Computed values

Compound, Space group, Theory, Average volume per atom [Å³/atom]
trigonal ZnRbSbCl6, #149, r2SCAN+rVV10, 30.3
hexagonal InZnCa, #189, PBEsol, 23.2
monoclinic MnFe7P8O32, #6, r2SCAN+U, 11.5
tetragonal Ta2Si, #129, PBEsol, 16.2